First-principles data

Compound & Space group & Case & Functional & Result \\
\hline
WMo$_3$Se$_4$S$_4$ & P3m1 & T = 600 K & r2SCAN+rVV10 & median mean free path of heat carriers 66 nm; κ-weighted median phonon speed 3.2 km s⁻¹; median phonon lifetime (heat-carrying modes) 16 ps \\
Ta$_3$Cr & P4/mmm & - & hybrid DFT (HSE06) & volume per atom 16.5 Å³ per atom \\
In$_7$Te$_{10}$ & R32 & - & DFT (r2SCAN) & calculated electronic band gap 1.36 eV \\
NaLiRu$_2$S$_6$ & C2 & - & DFT (r2SCAN) & strong-absorption onset (α = 10 μm⁻¹) 1.241 eV; power reflection coefficient at 589 nm 34.24 %; refractive index at 589 nm 3.408; absorption index k at 589 nm 1.140; refractive index at 193 nm 1.697; absorption index k at 193 nm 1.319 \\
Ge$_2$N$_3$H & Cmc2$_1$ & - & r2SCAN shifted to the HSE06 gap & refractive index in the long-wavelength limit 1.98; electronic contribution to the dielectric constant 3.92; refractive index at 589 nm 2.02; long-wavelength refractive-index anisotropy 0.029; double refraction for 589 nm light 0.030; constringence 37 \\
TlUTe$_2$Cl & P2$_1$/m & - & r2SCAN+rVV10 & conduction-band effective mass along b 3.1 mₑ; electron effective mass at 14° from c* 7.4 mₑ; m$_e$* at 14° from a 16 mₑ \\
fcc Au (111) on cubic CeO$_2$ (111) & - & - & r2SCAN+rVV10 & shortest nearest-neighbor distance across the interface 2.43 angstrom; interface dipole 0.715 eV \\
Mg$_2$Ir$_3$Si & Cmmm & - & DFT (r2SCAN) & electronic density of states N(E$_F$) with SO coupling 0.18 per eV per atom; cohesive energy E$_c$ including the spin-orbit interaction 5.12 eV per atom \\